First-principles data

HSEsol run on KCdInAs2 (I-4m2) finished: formation energy per atom = -0.38 eV atom⁻¹
HSE06 run on LiMgP (P4/nmm, no. 129) finished: formation energy per atom = -0.84 eV atom⁻¹
LDA run on antifluorite dipotassium telluride finished: formation energy per atom = -1.06 eV atom⁻¹
PW91 run on GaScInN₃ (I4mm, no. 107) (remark: doubtful: it includes the strain energy of another functional's geometry) finished: formation energy per atom = -0.70 eV atom⁻¹